Computed values

## Mn7O8(PO4) (I41/acd)
r2SCAN+U results
unit cell volume (Z = 8): 1715 Å³

## Zn2Al3 (No. 71)
DFT-PBEsol results
cell volume V: 155.3 Å³
number of formula units Z: 2

## BaFe2(P2O7)2 (No. 15)
r2SCAN+U results
cell volume V: 1054 Å³
number of formula units Z: 4
volume per atom: 12.55 Å³

## Ca2NH (No. 164)
PET-MAD-S 1.6 (machine-learned potential) results
cell volume V (Z = 1): 64.97 Å³

## Na6NiO4 (No. 36)
PBE+U results
unit cell volume: 598.4 Å³
number of formula units Z: 4
volume per atom: 13.60 Å³

## SrWO4 (No. 141)
DFT-PBE results
unit cell volume (24 atoms): 418.3 Å³

## KBO2 (R-3c)
LAK results
unit cell volume (hexagonal axes): 1003 Å³
number of atoms in the cell: 72

## ZrPbTeSe6 (No. 8)
DFT-PBEsol results
unit cell volume (18 atoms): 459.1 Å³

## L21 FeCo2Ge
SevenNet-0 (machine-learned potential) results
conventional cell volume: 188.5 Å³
number of formula units Z: 4

## K2ZnSnSe4 (No. 121)
r2SCAN+rVV10 results
cell volume V (16 atoms): 427.0 Å³
volume per atom: 26.69 Å³

## MgPt2Ga2 (No. 164)
DFT-HSE06 results
unit cell volume: 84.80 Å³
number of formula units Z: 1

## Zn2Al2Te5 (No. 164)
rev-vdW-DF2 results
cell volume: 258.8 Å³
number of formula units Z: 1

## PbSnTe2 (No. 166)
DFT-PBE results
volume of the unit cell (hexagonal axes): 407.2 Å³
number of formula units Z: 3

## Re2AlB2 (No. 65)
PET-OMat-S (machine-learned potential) results
conventional cell volume: 107.6 Å³
number of atoms in the cell: 10

## orthorhombic PbZrO3
SevenNet-0 (machine-learned potential) results
volume of the unit cell (40 atoms): 596.9 Å³
volume per atom: 14.92 Å³

## SrGe2Te3 (No. 164)
DFT-PBEsol results
unit cell volume (Z = 1): 175.3 Å³

## CoAl6 (C2/m)
DFT-PBE results
volume of the unit cell (14 atoms): 208.4 Å³

## Zn4Ti3Ge3O16 (R32)
DFT-HSE06 results
unit-cell volume (hexagonal axes, 156 atoms): 1724 Å³

## Mg3Co4Ge4 (No. 139)
DFT-r2SCAN results
conventional cell volume: 329.3 Å³
number of atoms in the cell: 22

## Ti4GeC2Se (P-6m2)
DFT-r2SCAN results
unit cell volume (8 atoms): 107.4 Å³
volume per atom: 13.42 Å³

## MgZrN2 (No. 166)
DFT-r2SCAN results
volume of the conventional unit cell (hexagonal axes): 137.3 Å³
number of formula units Z: 3
volume per atom: 11.44 Å³

## NaBiF4 (No. 166)
PET-OMAD-S (machine-learned potential) results
volume of the conventional unit cell (hexagonal axes, Z = 3): 273.0 Å³

## HgMg3S3Te (R3m)
SevenNet-l3i5 (machine-learned potential) results
unit cell volume (hexagonal axes, 24 atoms): 634.3 Å³

## Ag (Amm2)
r2SCAN+rVV10 results
unit-cell volume: 1993 Å³
number of atoms in the cell: 106

## Cs3(NH3)4F3 (No. 220)
DFT-r2SCAN results
conventional cell volume: 1082 Å³
number of formula units Z: 4

## Hg4Se3S5O28 (No. 1)
HSE06+D3 results
cell volume V (40 atoms): 562.0 Å³

## GaP (No. 136)
DFT-HSE06 results
volume of the unit cell (8 atoms): 171.6 Å³

## Zn2Sn2As3Sb (No. 1)
SOGGA11 results
unit cell volume: 215.5 Å³
number of formula units Z: 1

## La3YCu2 (Pmc21)
DFT-r2SCAN results
unit-cell volume (12 atoms): 329.0 Å³

## AgAu3Sn (Cm)
PET-OMat-S (machine-learned potential) results
unit cell volume: 191.4 Å³
number of formula units Z: 2
volume per atom: 19.14 Å³

## Sr16AcBi7Sc7PaO48 (No. 2)
DFT-HSE06 results
volume of the conventional unit cell: 1130 Å³
number of formula units Z: 1

## NbGa (No. 63)
PET-OMat-S (machine-learned potential) results
unit cell volume: 134.6 Å³
number of formula units Z: 4